BaCu (R-3m); PBEsol (remark: doubtful); average Fermi velocity 3.627 10⁵ m/s; isotropically averaged Drude plasma energy 2.929 eV; basal-plane Drude plasma energy ħω_p 3.100 eV
Mn3Ir (Pm-3m); r²SCAN (remark: doubtful); average Fermi velocity 2.987 10⁵ m/s
V2C (P-3m1); PBEsol (remark: doubtful); average Fermi velocity 2.107 10⁵ m/s
RbPrSe2 (R-3m), pressurized to 2 GPa; mBEEF; average Fermi velocity 0.674 10⁵ m/s; spin polarization ratio near the Fermi energy 100 %; largest single-site spin moment (m_max) 1.952 Bohr magnetons